Cu2MnAl Heusler alloy (space group Fm-3m) | DFT-LDA | total spin moment 3.26 μB/formula unit
Cs3W2NCl10 (space group I4/mmm) | r2SCAN+U+rVV10 | magnetic moment 0.00 μB/formula unit
CsInVCl6 (space group P312) | HSE (remark: not the ground state) | net moment 3.00 μB/formula unit
CoMo (space group Pm-3m) | HSE (remark: not the ground state) | magnetic moment 2.50 μB per formula unit
YFe4Zn (space group F-43m) | r²SCAN | magnetic moment per formula unit 9.25 μB
RuCo6Ni (space group P4/mmm) | LDA (VWN) (remark: another spin order may be lower) | net moment per formula unit 9.10 μB
SrLaMnN4 (space group P21/m) | r²SCAN | magnetic moment 0.00 μB/formula unit
AlB2-type chromium diboride | HSE06+D3 | total magnetic moment 2.26 μB per formula unit
TaSiICl7 (space group Pm) | r2SCAN+rVV10 | magnetic moment 0.00 μB/formula unit
BaS (space group P63/mmc) | r2SCAN+rVV10 | total spin moment 0.00 μB per formula unit
SrAg4Cd (space group Cmmm) | r²SCAN | total magnetic moment 0.00 μB per formula unit
Mn2FeAl (space group Pmmm) | r²SCAN | net magnetisation per formula unit 0.00 μ_B
Ca8As2S5 (space group Cmc21) | r²SCAN | net magnetisation per formula unit 0.00 μ_B
SrGa2I4 (space group Cmmm) | r2SCAN+rVV10 | total moment μ_tot 0.00 μB per formula unit
TiVN2 (space group P63/mmc) | r²SCAN | magnetic moment 0.00 μB/formula unit
Li4RhH5 (space group I4/m) | r2SCAN+rVV10 | total spin moment per formula unit 0.00 μB
scandium tungstate (space group Ia-3d) | r²SCAN | total moment μ_tot 0.00 μB per formula unit
K2NiF2Br2 (space group C2/m) | r²SCAN (remark: another spin order may be lower) | total magnetic moment 2.00 μB/formula unit
RbMgCrF6 (space group P312) | PBEsol+SOC (remark: another spin order may be lower) | magnetic moment 3.00 μB per formula unit
SO3 (space group P21/c) | r2SCAN+D4 | total magnetic moment 0.00 μB/formula unit
Hf2FeCoAl8 (space group I4/mmm) | GGA-PBEsol (remark: another spin order may be lower) | magnetic moment per formula unit 0.98 μB
AlMoO3(PO4) (space group P213) | r2SCAN+rVV10 | total spin moment 0.00 μB per formula unit
KLiMnF4 (space group P63) | r²SCAN (remark: another spin order may be lower) | total moment μ_tot 5.00 μB per formula unit
MnAlZrO5 (space group P4mm) | r2SCAN+U (remark: the magnetic order is undecided) | net magnetic moment 4.0 μB/formula unit
ammonium trifluorocuprate(II) (space group I4/mcm) | r²SCAN | magnetic moment 0.00 μB/formula unit
InAsSe3 (space group Cmc21) | r2SCAN+rVV10 | total magnetic moment 0.00 μB per formula unit
Ag2TiBr6 (space group P-31m) | r2SCAN+rVV10 | net moment per formula unit 0.00 μB
GeAs4Te8 (space group F-43m) | r2SCAN+rVV10 | net magnetic moment 0.00 μB/formula unit
CuGa2SbTe2 (space group I-4m2) | r²SCAN | magnetic moment 0.00 μB/formula unit
Nb2FeSi3 (space group P63/mmc) | r²SCAN | net magnetic moment 0.00 μB/formula unit
CaIr2Si2 (space group I4/mmm) | GGA-PBEsol | net magnetic moment 0.00 μB/formula unit
ScCoAl (space group Cmcm) | r²SCAN | total magnetic moment 0.00 μB/formula unit